Q: What does B3LYP give for Cd$_{11}$Zn$_{12}$BeO$_{24}$ (No. 146)?
A: The magnetic moment is 0.00 μB per formula unit.

Task: estimate the rSCAN result for FePtNi$_2$ (No. 99) (remark: another spin order may be lower).
Answer: net moment per formula unit 4.74 μB

Q: What does DFT-PBEsol give for Ba$_2$UNiO$_6$ (No. 225) (remark: doubtful)?
A: The total spin moment is 2.0 μB/formula unit.

Q: What does DFT-r2SCAN give for Ag$_5$Zn$_3$Al$_3$ (No. 160)?
A: The M$_{tot}$ is 0.00 μB per formula unit.

Q: What does DFT-r2SCAN give for CsCrS$_2$O$_8$ (No. 150)?
A: The net magnetic moment is 0.00 μB/formula unit.

Task: estimate the r2SCAN+D3(BJ) result for Ti$_2$CuAl$_3$ (No. 194).
Answer: magnetic moment 1.72 μB/formula unit

Q: What does r2SCAN+U+rVV10 give for NiSb3O6 (P1) (remark: the magnetic order is undecided)?
A: The magnetic moment per formula unit is 0.5 μB.

Q: What does DFT-r2SCAN give for Hf$_2$Ni$_3$Si (No. 194)?
A: The total spin moment is 0.00 μB per formula unit.

Q: What does DFT-r2SCAN give for LaErCu$_2$Si$_2$ (No. 164) (remark: another spin order may be lower)?
A: The magnetic moment is 2.95 μB/formula unit.

Q: What does DFT-r2SCAN give for Li$_4$RhH$_5$ (No. 139)?
A: The magnetic moment per formula unit is 0.00 μB.

Q: What does r2SCAN+U give for MnRhIr$_2$O$_5$F$_3$ (No. 31)?
A: The total magnetic moment per formula unit is 0.00 μB.

Task: estimate the PBE0 result for B1 GdAs (remark: in its own antiferromagnetic order).
Answer: net moment per formula unit 0.00 μB

Q: What does DFT-r2SCAN give for Co$_{15}$Pt$_5$Cu$_3$Ge (No. 164) (remark: the magnetic order is undecided)?
A: The total spin moment is 29.95 μB per formula unit.

Task: estimate the DFT-HSE06 result for Ba$_4$Sr$_3$O$_2$(O$_2$)$_5$ (No. 12).
Answer: net moment per formula unit 0.00 μB

Q: What does HSE06+D3 give for Dy2GeI2 (R-3m) (remark: 4f moments left out)?
A: The total magnetic moment is 0.00 μB per formula unit.

Q: What does DFT-r2SCAN give for HfZrNbAl (No. 38)?
A: The net moment per formula unit is 0.00 μB.

Q: What does DFT-PBE give for TiNbCo4 (F-43m)?
A: The magnetic moment per formula unit is 1.50 μB.

Task: estimate the DFT-r2SCAN result for GeClF (No. 198).
Answer: total magnetic moment per formula unit 0.00 μB

Task: estimate the DFT-HSE06 result for KFeO2 (Pbca) (remark: in its own antiferromagnetic order).
Answer: total spin moment 0.00 μB per formula unit

Q: What does DFT-r2SCAN give for PaCo$_4$In (No. 216)?
A: The total spin moment per formula unit is 4.1 μB.

Task: estimate the DFT-r2SCAN result for AgHg2BS4 (Pmn21).
Answer: net moment 0.00 μB/formula unit

Task: estimate the DFT-r2SCAN result for ScW4B (Pmmn) (remark: the magnetic order is undecided).
Answer: total spin moment 0.47 μB per formula unit

Task: estimate the DFT-r2SCAN result for CuIn$_2$PS$_2$ (No. 119).
Answer: magnetic moment 0.00 μB/formula unit

Task: estimate the DFT-r2SCAN result for CsLaCo$_2$Ni$_2$Ge$_4$ (No. 115).
Answer: net moment per formula unit 0.00 μB

Q: What does DFT-PBEsol give for LuRh$_2$Pb (No. 225)?
A: The net magnetic moment per f.u. is 0.00 μ_B.

Task: estimate the DFT-PBEsol result for PaTcGe (No. 62).
Answer: magnetic moment 0.00 μB per formula unit

Task: estimate the DFT-r2SCAN result for Ca$_7$SnN$_6$ (No. 72).
Answer: total spin moment 0.00 μB/formula unit

Task: estimate the r2SCAN+rVV10 result for Rb2SnTe5 (I4/mcm).
Answer: magnetic moment per formula unit 0.00 μB

Task: estimate the r2SCAN+rVV10 result for C$_{14}$H$_{26}$CoO$_6$ (No. 2).
Answer: total magnetic moment 3.00 μB per formula unit

Q: What does DFT-r2SCAN give for TiMo$_8$ (No. 139)?
A: The net magnetic moment is 0.00 μB/formula unit.

Task: estimate the DFT-r2SCAN result for Mg$_3$Ti$_5$C$_2$O$_4$ (No. 156) (remark: the magnetic order is undecided).
Answer: total spin moment 0.4 μB/formula unit

Q: What does HSE06+D3(BJ) give for HfV$_2$SnS$_8$ (No. 6) (remark: another spin order may be lower)?
A: The magnetic moment per formula unit is 2.00 μB.